With BLYP, we obtain for Al<sub>3</sub>PtTa<sub>2</sub> (P3m1) a near-Fermi-level density of states (DOS, window half-width ≈ 0.2 eV) of 0.754 states/eV per atom.

With OFR2, we obtain for Nb3B2 (P4/mbm) (+1% uniaxial strain along [110]) a near-Fermi-level density of states (DOS, window half-width ≈ 0.2 eV) of 0.268 states/eV per atom.

Calculations on Pd<sub>2</sub>Co<sub>3</sub>Fe<sub>3</sub> (P4mm) (at p = 12 GPa) with PBEsol yield a near-Fermi-level density of states (DOS, window half-width ≈ 0.2 eV) of 0.693 states/eV per atom, a spin polarization ratio near the Fermi energy of -53.56 % and a largest local magnetic moment (spin contribution) of 2.779 Bohr magnetons.

With optB86b-vdW, we obtain for TaSn<sub>2</sub>Se<sub>4</sub>Te<sub>2</sub> (C2/m) ((001) in-plane biaxial strain of -0.5%) a near-Fermi-level density of states (DOS, window half-width ≈ 0.2 eV) of 0.505 states/eV per atom.

With LDA, we obtain for Ti<sub>4</sub>Sc<sub>2</sub>C<sub>3</sub> (C2/m) (at the lattice parameters of Zr<sub>4</sub>Sc<sub>2</sub>C<sub>3</sub>) a near-Fermi-level density of states (DOS, window half-width ≈ 0.2 eV) of 0.828 states/eV per atom.

With optPBE-vdW, we obtain for Pt<sub>2</sub>Ge (P6<sub>3</sub>/mmc) a near-Fermi-level density of states (DOS, window half-width ≈ 0.2 eV) of 0.532 states/eV per atom.

Calculations on HfPdCuSi2 (I-4m2) with LDA yield a near-Fermi-level density of states (DOS, window half-width ≈ 0.2 eV) of 0.263 states/eV per atom.

With r2SCAN+rVV10, we obtain for a (100) slab of Pt<sub>2</sub>CoW (I4/mmm) (7.5-Å-thick slab) a near-Fermi-level density of states (DOS, window half-width ≈ 0.2 eV) of 0.578 states/eV per atom, a spin polarization ratio near the Fermi energy of -14.70 % and a largest local magnetic moment (spin contribution) of 2.000 Bohr magnetons.

With HISS+SOC, we obtain for Ga<sub>2</sub>InBaGe (C2) a near-Fermi-level density of states (DOS, window half-width ≈ 0.2 eV) of 0.196 states/eV per atom.

With AM05, we obtain for the (110) surface of SrLa2 (I4/mmm) (13.2 Å film) (remark: doubtful) a near-Fermi-level density of states (DOS, window half-width ≈ 0.2 eV) of 1.494 states/eV per atom.

Calculations on Ir<sub>6</sub>TiZr (P4/mmm) with MN15-L yield a near-Fermi-level density of states (DOS, window half-width ≈ 0.2 eV) of 0.656 states/eV per atom.

With PBEsol+SOC, we obtain for Al<sub>3</sub>Pd<sub>2</sub>Y (P6/mmm) ((10-10) in-plane biaxial strain of -1.5%) a near-Fermi-level density of states (DOS, window half-width ≈ 0.2 eV) of 0.426 states/eV per atom.

Calculations on Al<sub>3</sub>CuAg<sub>2</sub>Mo<sub>2</sub> (P4mm) with LDA yield a near-Fermi-level density of states (DOS, window half-width ≈ 0.2 eV) of 0.531 states/eV per atom.

With HSE06, we obtain for a (110) film of Zr2NbIn (about 12 Å thick) a near-Fermi-level density of states (DOS, window half-width ≈ 0.2 eV) of 0.842 states/eV per atom.

Calculations on anti-CdCl2-type Y<sub>2</sub>C with r2SCAN yield a near-Fermi-level density of states (DOS, window half-width ≈ 0.2 eV) of 0.775 states/eV per atom and an average v<sub>F</sub> of 2.354 10⁵ m/s.

With SOGGA, we obtain for ZnIr2Sn2 (P-3m1) a near-Fermi-level density of states (DOS, window half-width ≈ 0.2 eV) of 0.408 states/eV per atom.

With PBEsol, we obtain for PdV<sub>5</sub> (P4/mmm) a near-Fermi-level density of states (DOS, window half-width ≈ 0.2 eV) of 1.117 states/eV per atom.

With r2SCAN-L, we obtain for NiPt<sub>3</sub>MnFe (P4mm) (remark: not the ground state) a near-Fermi-level density of states (DOS, window half-width ≈ 0.2 eV) of 0.977 states/eV per atom, a spin polarization ratio near the Fermi energy of -38.27 % and a largest local magnetic moment (spin contribution) of 3.746 Bohr magnetons.

Calculations on Cu<sub>2</sub>LaMg (P6<sub>3</sub>/mmc) with r2SCAN yield a near-Fermi-level density of states (DOS, window half-width ≈ 0.2 eV) of 0.713 states/eV per atom.

With HSE06, we obtain for AlMn<sub>3</sub>Ta<sub>2</sub> (P4/mmm) a near-Fermi-level density of states (DOS, window half-width ≈ 0.2 eV) of 0.238 states/eV per atom, a spin polarization ratio near the Fermi energy of -61.90 % and a largest local magnetic moment (spin contribution) of 1.601 Bohr magnetons.

With WC, we obtain for AlZnLa (P4/nmm) a near-Fermi-level density of states (DOS, window half-width ≈ 0.2 eV) of 0.851 states/eV per atom.

Calculations on AlCuPd<sub>2</sub> (P4/mmm) with r2SCAN+rVV10 yield a near-Fermi-level density of states (DOS, window half-width ≈ 0.2 eV) of 0.184 states/eV per atom and an average v<sub>F</sub> of 7.139 10⁵ m/s.

With optB86b-vdW, we obtain for BaPdAgZn (R3m) a near-Fermi-level density of states (DOS, window half-width ≈ 0.2 eV) of 0.401 states/eV per atom and an average v<sub>F</sub> of 5.672 10⁵ m/s.

Calculations on Mn<sub>4</sub>Sr<sub>2</sub>Si<sub>3</sub>Ge (Amm2) (at p = 6 GPa) with BEEF-vdW yield a near-Fermi-level density of states (DOS, window half-width ≈ 0.2 eV) of 0.596 states/eV per atom, a spin polarization ratio near the Fermi energy of -30.55 % and a largest local magnetic moment (spin contribution) of 2.012 Bohr magnetons.